## InAgSr₂P₂H₂ (space group P4̄m2)
DFT-HSE06 results
highest vibration at Γ, without the longitudinal shift, in HSE06: 887 cm⁻¹
strength of the strongest infrared line in HSE06: 5369 km/mol per formula unit
strength per volume of all the infrared lines in HSE06: 81.69 km/mol per Å³
share of the strongest infrared line in the strength of all, in HSE06: 42 %

## Sn₃SrS₄ (space group Pm)
DFT-HSE06 results
highest vibration at Γ, without the longitudinal shift, in HSE06: 301 cm⁻¹
scattering efficiency of the strongest Raman line above 50 cm⁻¹ in HSE06: 11977.1 10⁻⁹ per cm and steradian
scattering efficiency of all the Raman lines above 50 cm⁻¹, longitudinal ones aside, in HSE06: 44224.8 10⁻⁹ per cm and steradian
share of the strongest Raman line in the spectrum's area, in HSE06: 27 %
frequency of the strongest Raman line in HSE06: 170 cm⁻¹

## gadolinium orthochromite (space group Pnma)
DFT-HSE06 results
highest vibration at Γ, without the longitudinal shift, in HSE06: 720 cm⁻¹
strength of the strongest infrared line in HSE06: 742 km/mol per formula unit
strength per volume of all the infrared lines in HSE06: 80.64 km/mol per Å³
share of the strongest infrared line in the strength of all, in HSE06: 17 %

## rhombohedral cesium lead trifluoride
DFT-HSE06 results
highest vibration at Γ, without the longitudinal shift, in HSE06: 402 cm⁻¹
strength of the strongest infrared line in HSE06: 772 km/mol per formula unit
strength per volume of all the infrared lines in HSE06: 13.49 km/mol per Å³
share of the strongest infrared line in the strength of all, in HSE06: 50 %
frequency of the strongest infrared line in HSE06: 150 cm⁻¹